First-principles data

MgCoO₂ [P3m1, #156] by PBEsol -> unit cell volume 46.43 Å³, number of formula units Z 1